Simulation summary

B3LYP predicts that α-lanthanum sesquisulfide has a conventional cell volume of 524.8 Å³ and a number of formula units Z of 4.
r2SCAN predicts that K3Ba6SbP2O3 (C2/m) has a conventional cell volume (30 atoms) of 871.3 Å³.
PBE predicts that β-cobalt aluminide has a conventional cell volume of 23.17 Å³, a number of atoms in the cell of 2 and a volume per atom of 11.59 Å³.
MACE-MPA-0 (machine-learned potential) predicts that KMg4Sb3 (P4/mmm) has a conventional cell volume of 248.2 Å³ and a number of formula units Z of 1.
HSE06 predicts that Ti6C3N (C2) has a conventional cell volume (20 atoms) of 235.0 Å³.
PET-OMat-S (machine-learned potential) gives CaBe2Ge2-type LaNi2As2 a conventional cell volume (Z = 2) of 172.3 Å³.
PBEsol predicts that V4AgS8 (I-4m2) has a conventional cell volume of 438.6 Å³ and a number of atoms in the cell of 26.
MACE-MPA-0 (machine-learned potential) predicts that CdHg3Zn4Se8 (P3m1) has a conventional cell volume of 433.3 Å³ and a number of formula units Z of 1.